Computed values

Formula, Space group, System, Functional, Remark, Result
Na4GeO4, P-1, Ni on Ge's site, r²SCAN with HSE06 band edges, -, unpaired electron number in the q = +1 state 5; unpaired electron number in the q = 0 state 4; unpaired electron number in the q = -1 state 3
BeCN2, I-4m2, interstitial H, r²SCAN with HSE06 band edges, -, unpaired electron number in the q = +1 state 0.00; unpaired electron number in the q = 0 state 1; unpaired electron number in the q = -1 state 0.00
Bi2 Hf2 Pd1 Ru1, I-42d, bismuth vacancy, r²SCAN with HSE06 band edges, -, unpaired electron number in the q = +1 state 0.00; unpaired electron number in the q = 0 state 1
TiO₂-II, -, silicon substituting for titanium, r²SCAN with HSE06 band edges, -, unpaired electron number in the q = +2 state 0.00; unpaired electron number in the q = +1 state 1; unpaired electron number in the q = 0 state 0.00
Ag2 O9 Ti4, C2/m, "chlorine substituting for oxygen, site 4i at 0.48 0 0.14", r²SCAN with HSE06 band edges, -, unpaired electron number in the q = +1 state 0.00; unpaired electron number in the q = 0 state 1
Br7 Nb3 S1, P3m1, "tellurium substituting for bromine, site 3d at 0.83 0.17 0.73", r²SCAN+rVV10 with HSE06 band edges, -, unpaired electron number in the q = +1 state 0.00; unpaired electron number in the q = 0 state 1; unpaired electron number in the q = -1 state 0.00
Bi2 O7 Si2, C2/m, "nitrogen substituting for oxygen, site 8j at 0.25 0.15 0.25", r²SCAN with HSE06 band edges, further charges may be stable, unpaired electron number in the q = 0 state 1; unpaired electron number in the q = -1 state 0.00
CoPSe, Pbca, Se vacancy, r²SCAN with HSE06 band edges, -, unpaired electron number in the q = +2 state 0.00; unpaired electron number in the q = +1 state 1
Ag1 Au1 In2 O4, P-6m2, native oxygen interstitial, r²SCAN with HSE06 band edges, further charges may be stable, unpaired electron number in the q = 0 state 0.00; unpaired electron number in the q = -1 state 1
chalcopyrite CuInS2, I-42d, In on S's site, r²SCAN with HSE06 band edges, -, unpaired electron number in the q = +1 state 0.00; unpaired electron number in the q = 0 state 1
S1 Sr3 Te2, I4/mmm, nitrogen substituting for sulfur, r²SCAN+rVV10 with HSE06 band edges, -, unpaired electron number in the q = +3 state 2; unpaired electron number in the q = +2 state 1; unpaired electron number in the q = +1 state 0.00; unpaired electron number in the q = 0 state 1; unpaired electron number in the q = -1 state 0.00
Al3 Ge2 O14 Sb1 Sr3, P321, magnesium substituting for aluminum, r²SCAN with HSE06 band edges, further charges may be stable, unpaired electron number in the q = 0 state 1; unpaired electron number in the q = -1 state 0.00
PbTeO3, P41, Pb vacancy, r²SCAN with HSE06 band edges, further charges may be stable, unpaired electron number in the q = +3 state 1; unpaired electron number in the q = +2 state 2; unpaired electron number in the q = -2 state 0.00
zinc blende SiC, -, lanthanum substituting for carbon, r²SCAN with HSE06 band edges, further charges may be stable, unpaired electron number in the q = +3 state 0.00; unpaired electron number in the q = +2 state 1; unpaired electron number in the q = +1 state 0.00; unpaired electron number in the q = 0 state 1
Ba2 Hf1 O6 Ti1, P4mm, titanium on the hafnium site, r²SCAN with HSE06 band edges, -, unpaired electron number in the q = +1 state 1; unpaired electron number in the q = 0 state 0.00; unpaired electron number in the q = -1 state 1
Cu2 Mo1 S4, P-42m, sulfur vacancy, r²SCAN+rVV10 with HSE06 band edges, -, unpaired electron number in the q = +1 state 1; unpaired electron number in the q = 0 state 0.00
La1 O9 Sb3, Cmcm, "nickel substituting for antimony, site 8f at 0 0.38 0.59", r²SCAN with HSE06 band edges, further charges may be stable, unpaired electron number in the q = +1 state 2; unpaired electron number in the q = 0 state 1; unpaired electron number in the q = -1 state 0.00; unpaired electron number in the q = -2 state 1; unpaired electron number in the q = -3 state 2
double perovskite Ba₂InNbO₆, -, tin substituting for indium, r²SCAN with HSE06 band edges, -, unpaired electron number in the q = +1 state 0.00; unpaired electron number in the q = 0 state 1; unpaired electron number in the q = -1 state 0.00
Ca3WO6, P21/c, interstitial Ca, r²SCAN with HSE06 band edges, further charges may be stable, unpaired electron number in the q = +2 state 0.00; unpaired electron number in the q = +1 state 1
chalcopyrite MgSnSb₂, -, tin on the antimony site, r²SCAN+rVV10 with HSE06 band edges, -, unpaired electron number in the q = 0 state 1; unpaired electron number in the q = -1 state 0.00
Ge1 O4 Sr2, Pna2₁, "carbon substituting for oxygen, site 4a at 0.14 0.33 0.61", r²SCAN with HSE06 band edges, -, unpaired electron number in the q = -2 state 0.00
Na1 S2, I-42d, "fluorine substituting for sulfur, site 16e at 0.03 0.25 0.3", r²SCAN with HSE06 band edges, further charges may be stable, unpaired electron number in the q = 0 state 1; unpaired electron number in the q = -1 state 0.00
BaGe2P2, P42mc, C on P's site, r²SCAN with HSE06 band edges, -, unpaired electron number in the q = 0 state 1; unpaired electron number in the q = -1 state 0.00
beta-GaSe, P6₃/mmc, nitrogen substituting for selenium, r²SCAN+rVV10 with HSE06 band edges, -, unpaired electron number in the q = 0 state 1; unpaired electron number in the q = -1 state 0.00